Within r2SCAN meta-GGA, Co2NiTe4 (C2/m) is found to have a C46 of -2.6 GPa.
Within HSE06+BSE, Al5H9 (I4mm) is found to have a binding energy of the lowest Q = 0 exciton of 1.273 eV and an E_opt (first bright exciton) of 1.921 eV.
Al3HfPd4 (R-3m) was studied in r2SCAN meta-GGA, where its theoretical band gap including spin-orbit coupling equals 0.00 eV.
Within r2SCAN meta-GGA, Ga7AlP8 (F-43m) (remark: signs depend on the cell's orientation) is found to have an ionic part of the EO coefficient r41 of -0.52 pm/V.
Within r2SCAN+rVV10, amorphous In0.77Zn0.13Ge0.1O1.485 (remark: a learned potential made the glass) is found to have a volumetric mass density of 6.49 g/cc.
Within r2SCAN, against HSE06's band edges, Co in an interstitial position in In2O5Sn (Pnma) is found to have a deepest defect level measured from the nearest band edge of 1.13 eV.
Ac4AgLiO8 (Cmmm) was studied in r2SCAN meta-GGA, where its main component Vzz of the EFG tensor at Li equals 0.37 ×10²¹ V/m², its quadrupole asymmetry parameter for lithium equals 0.00, its absolute value of eQV_zz/h at the lithium nucleus equals 0.360 MHz, its position of the highest-frequency peak in the lithium NQR spectrum equals 0.180 MHz, its main component Vzz of the EFG tensor at Ag equals 3.03 ×10²¹ V/m² and its quadrupole asymmetry parameter for silver equals 0.01.
Sc2Y (Cmcm) was studied in r2SCAN meta-GGA, where its partial DOS of Y 4d states at EF per eV and Y atom equals 0.75 and its partial DOS of Sc 3d states at EF per eV and Sc atom equals 0.81.
Within revTPSS, Mg6SeTe5 (C2/m) (remark: doubtful) is found to have a harmonic mean of the directional hole effective masses of 0.347 m₀.
Within r2SCAN meta-GGA, the AgCuHgSnTe4(101) surface (I-4) is found to have a surface formation energy of 0.3 J/m2.
Within r2SCAN meta-GGA, Y4BiSb3 (Pm-3m) is found to have a crystal density of 6.36 g/cc, an energy above the convex hull of competing phases of 3 meV per atom, a cohesion energy of 4.63 eV per atom and a DOS(EF) of 0.10 per eV per atom.
S4SiSn2 (P21/c) was studied in r2SCAN+rVV10, where its mean Bader charge on tin atoms equals 1.10 e, its mean Bader charge on silicon atoms equals 2.69 e and its mean Bader charge on sulfur atoms equals -1.22 e.
Cd4SeSn2Te5 (P3m1) was studied in MACE-MPA-0 (machine-learned potential), where its E_form equals -0.3 eV per atom.
Substitutional Ni on the Pt site (next to 8 Pt and 4 V) in Pt3V2 (I4/mmm) (1 out of 15) was studied in r2SCAN meta-GGA, where its length of lattice vector a equals 2.696 Å, its cell length c equals 19.38 Å, its average distance from the impurity site to the 12 nearest atoms equals 2.710 Å and its relative change in volume per atom equals -1.218 %.
Within r2SCAN meta-GGA, SrPtAl9 (P63/mmc) is found to have a ħω_p (intraband, unscreened) of 4.16 eV, a lowest bare plasma energy over all polarisations of 3.97 eV, a lowest plasmon energy of 14.85 eV, a −ε1/ε2 at 633 nm of 0.22, a percentage of solar radiation absorbed by an opaque slab of 33 % and a T_vis of a 10 nm film of 13 %.
Ga3PdRh4 (P4/mmm) was studied in r2SCAN meta-GGA, where its (ρλ)_max (worst transport axis) equals 16.7 ×10⁻¹⁶ Ω m² and its current spin polarization equals 5 %.